DFT results

According to r2SCAN+rVV10, Ba<sub>5</sub>P<sub>2</sub>OSe (space group Cmc2<sub>1</sub>) has an E above hull of 43 meV/atom, a cohesive energy per atom of 4.47 eV atom⁻¹ and a ρ<sub>calc</sub> of 4.87 g/cc.
According to r2SCAN+rVV10, C<sub>9</sub>H<sub>7</sub>I<sub>2</sub>Mo (space group P-1) has an E above hull of 178 meV/atom, a cohesive energy per atom of 4.99 eV atom⁻¹, a ρ<sub>calc</sub> of 3.11 g/cc and a ΔH<sub>f</sub> (incl. SOC) of -0.007 eV atom⁻¹.
At the r2SCAN+U level, Rb<sub>3</sub>WF<sub>7</sub> (space group P4/mbm) shows an E above hull of 14 meV/atom and a ρ<sub>calc</sub> of 4.71 g/cc.
At the r2SCAN+rVV10 level, CaSn<sub>3</sub>Te<sub>4</sub> (space group I4/mmm) shows an E above hull of 14 meV/atom, a cohesive energy per atom of 3.51 eV atom⁻¹, a ρ<sub>calc</sub> of 5.89 g/cc and a ΔH<sub>f</sub> (incl. SOC) of -0.668 eV atom⁻¹.
According to r2SCAN+rVV10, CsCl<sub>3</sub> (space group R-3m) has an E above hull of 0.0 meV/atom, a cohesive energy per atom of 2.51 eV atom⁻¹ and a ρ<sub>calc</sub> of 3.24 g/cc.
According to r2SCAN+rVV10, C14H12CdN6O2S2 (space group P21/c) has an E above hull of 202 meV/atom, a cohesive energy per atom of 4.96 eV atom⁻¹ and a ρ<sub>calc</sub> of 1.92 g/cc.
At the r2SCAN level, K<sub>4</sub>Na<sub>2</sub>TeO<sub>6</sub> (space group P2<sub>1</sub>/c) shows an E above hull of 0.0 meV/atom, a cohesive energy per atom of 3.51 eV atom⁻¹, a ρ<sub>calc</sub> of 3.54 g/cc and a ΔH<sub>f</sub> (incl. SOC) of -1.592 eV atom⁻¹.
According to r2SCAN, Y<sub>2</sub>NpPuO<sub>8</sub> (space group Pmmm) has an E above hull of 26 meV/atom, a cohesive energy per atom of 6.77 eV atom⁻¹, a ρ<sub>calc</sub> of 8.67 g/cc and a ΔH<sub>f</sub> (incl. SOC) of -3.582 eV atom⁻¹.